We ran PBEsol+DMFT on Ti₃Sn intermetallic (space group Pm3̄m) (-2.4% equibiaxial strain in (110)) and found that its electronic heat capacity coefficient γ is 18.340 mJ/(mol K²).
We ran PBEsol+DMFT on LaNiGeN (space group P4/nmm) and found that its electronic heat capacity coefficient γ is 5.092 mJ/(mol K²).